Simulation summary

In experiments on IrBaO3 (monoclinic, C2/m), the Curie temperature is 183 K (polycrystal, onset, in 5 kOe field, dc magnetic susceptibility).
Task: estimate the r2SCAN result for IrBaO3 (#15).
Answer: Curie temperature 172 K, mean field temperature 397 K, Curie Weiss temperature 252 K and magnon bandwidth 669 meV